Simulation summary

monoclinic GaInSb6Y4 in Cm, #8 by DFT (r2SCAN) -> softest optical mode frequency at q = 0 (negative if unstable) 26.62 cm-1
tetragonal Cl4Cs2O2Os in I4/mmm, #139 by r2SCAN+rVV10 -> number of electrons in occupied 5p states per Cs atom 6.0, mean energy of the filled cesium 5p states measured from the valence band edge -6.79 eV, number of electrons in occupied 5d states per Os atom 5.4, mean energy of the filled osmium 5d states measured from the valence band edge -4.33 eV, number of electrons in occupied 2p states per O atom 4.6, mean energy of the filled oxygen 2p states measured from the valence band edge -3.34 eV
rhombohedral Na4S8Sc3U in R-3m, #166 by DFT (r2SCAN) -> zz component of the Sc electric-field-gradient tensor in its principal axis system 0.70 ×10²¹ V/m², EFG asymmetry (Sc) 0.73, Sc NQCC (absolute value) 3.75 MHz, highest zero-field quadrupole resonance frequency of the Sc nuclei 0.758 MHz
monoclinic PRh2Sr2 in C2/c, #15 by DFT (r2SCAN) -> single-crystal elastic constant C46 9.9 GPa
Ca2RuIrO6 in P21/c, double counting: following, bands: pbesol, kelvin: 600 by PBEsol+DMFT at 600 K -> magnetic-ion PDOS normalized to the total DOS at the poorer DMFT gap edge (0 when the gap is absent or determined by a wide band) 10 %
tetragonal CsGe12La5Ni12 in P4/mmm, #123 by DFT (r2SCAN) -> theoretical density 7.24 g/cc, decomposition energy ΔEd (compound minus competing phases) 70 meV/atom, cohesive energy 4.66 eV/atom, D(EF) 0.68 per eV per atom
rhombohedral B2F8KRb in R-3m, #166 by hybrid DFT (HSE06) -> calculated lowest direct bandgap 10.30 eV, calculated band gap in the presence of spin-orbit coupling 10.29 eV
Mg3MoO6 in R-3, Ta substituting for Mo (site 1 of 2), 1 in 4 by r2SCAN0 -> calculated E_gap (HOMO-LUMO) 0.000 eV, total magnetic moment per cell 1 μB, maximum atom-resolved spin moment 0.093 μB
BaRhSn in P21/c by DFT (r2SCAN) -> zz component of the Ba electric-field-gradient tensor in its principal axis system 4.30 ×10²¹ V/m², EFG asymmetry (Ba) 0.99, Ba NQCC (absolute value) 24.5 MHz, highest zero-field quadrupole resonance frequency of the Ba nuclei 14.2 MHz, zz component of the Rh electric-field-gradient tensor in its principal axis system 8.01 ×10²¹ V/m², EFG asymmetry (Rh) 0.67
Pd3Au2Al2 in C2/m by DFT (r2SCAN) -> reflectance at 450 nm 48 %, reflectance at 550 nm 55 %, reflectance at 633 nm 62 %, reflectance at 650 nm 63 %
YbIn3 in Pm-3m, (111) surface, 10.5 Å film by DFT (r2SCAN) (remark: doubtful) -> average distance from each atom to its closest neighbor 3.217 angstrom, shortest nearest-neighbor distance 3.189 angstrom
I41/amd CaCrO4(100) on I41/amd YVO4(100) by r2SCAN+rVV10 with HSE06 band edges -> valence band offset ΔEv (positive if lower in YVO4) -0.401 eV, conduction band offset ΔEc (positive if lower in YVO4) -1.30 eV
monoclinic AgBrCl in Cm, #8, 2D sheet, 3 ML by rVV10 -> energy of cleavage 0.4 J m⁻²
tetragonal Cs4HfSe4 in I-42m, #121 by r2SCAN+SOC -> split-off energy Δso 0.21 eV, spin splitting of the valence band 10 meV, conduction-electron spin splitting 9 meV, k-linear conduction-band spin-splitting coefficient 0.17 eV Å
Mg5Pd2Zn5 in Immm by DFT (r2SCAN) -> D(EF) 0.26 per eV per atom
SrW2O6 in C2/m, -0.5% biaxial strain in the (001) plane by hybrid DFT (HSE06) -> volume per atom 14 A^3/atom
rhombohedral GeLa2MgO6 in R-3, #148 by DFT (r2SCAN) -> zz component of the O electric-field-gradient tensor in its principal axis system 4.77 ×10²¹ V/m², EFG asymmetry (O) 0.30, O NQCC (absolute value) 2.95 MHz, highest zero-field quadrupole resonance frequency of the O nuclei 0.870 MHz
tetragonal Al2MnNi2Pt2Ti in P-4m2, #115 by r2SCAN+SOC -> orbital moment per Ni atom (M ∥ c) 0.023 μB
monoclinic Au5Mn in C2/m, #12 by PBEsol+DMFT -> largest local d moment surviving at long times in the paramagnet 3.970 μB, maximum equal-time d-shell moment 4.044 μB
CrCu7 in Fm-3m by r2SCAN+SOC -> spin-only magnetisation 0.52 T
monoclinic Ge3Mg2Rh2 in C2/m, #12 by DFT (r2SCAN) -> average net Bader charge per Mg atom 1.60 e, average net Bader charge per Rh atom -1.37 e, average net Bader charge per Ge atom -0.15 e
cubic AuPdScY in F-43m, #216 by DFT (r2SCAN) -> lightness in the CIE L*a*b* color space 75, a* (CIELAB colour) 0.00, b* coordinate in CIELAB colour space 32, chroma C* 32
SrZnO2 in P3m1 by hybrid DFT (HSE06) -> electron Fermi-surface complexity factor calculated with the HSE06 hybrid functional 1, me* (HSE06, lightest direction) 0.31 m₀, HSE06 conduction-band effective mass in the heavy-mass direction 0.46 m₀, assured Nv*K* for electrons (HSE06) 1, assured HSE06 electron DOS effective mass 0.34 m₀, min[E_CB2(k) − E_CB1(k)] for k near the CBM (HSE06) 4.45 eV
Sc2Zr4Sn3C3 in C2/c by DFT (r2SCAN) -> D(EF) with spin-orbit interaction 0.33 per eV per atom
tetragonal Mg15O16Zn in P4/mmm, #123 by DFT (r2SCAN) -> static dielectric constant 10
(321)-oriented cubic Al2Co3FeTa2 surface in Pn-3m, #224 by DFT (r2SCAN) -> surface energy 3.0 J m⁻²
C9H13NO6 in P21 by r2SCAN+rVV10 -> number of electrons in occupied 2p states per C atom 2.5, mean energy of the filled carbon 2p states measured from the valence band edge -4.84 eV, number of electrons in occupied 1s states per H atom 0.7, mean energy of the filled hydrogen 1s states measured from the valence band edge -4.99 eV, number of electrons in occupied 2p states per O atom 4.6, mean energy of the filled oxygen 2p states measured from the valence band edge -3.46 eV
orthorhombic Ag4BrClF2 in Pmmn, #59 by DFT (r2SCAN) -> hole effective mass along a 0.58 m₀, hole effective mass along the c axis 4.0 m₀, b-axis hole effective mass 11 m₀
(112)-oriented δ-GeS2 surface in I41/acd, #142, top layer 0.5 S (out of 5 S), then Ge, 4.5 S (out of 5 S) and 3 S by r2SCAN+rVV10 -> surface energy 0.7 J m⁻²
hexagonal Al3Co2PtZr3 in P-62m, #189 by DFT (r2SCAN) -> nearest-neighbour bond length d(Pt–Al) 2.54 angstrom, nearest-neighbour bond length d(Co–Al) 2.63 angstrom, nearest-neighbour bond length d(Zr–Co) 2.75 angstrom
tetragonal MgSe in P4/nmm, #129 by HSE06+D3 -> calculated bandgap 3.0 eV [expt.: MgSe (zinc blende, F-43m): band gap = 4.05 eV (300 K)]
monoclinic Br4Si in C2/c, #15 by HSE06+D3 -> theoretical density 3.053 g/cc, average distance from each atom to its closest neighbor 2.190 angstrom, lattice parameter a 12.39 angstrom, lattice parameter b 5.951 angstrom, length of lattice vector c 11.61 angstrom, cell angle beta (conventional cell) 117.9 ° [expt.: Br4Si (phase not stated): density = 3.292 g/cm³ (194 K, solid)]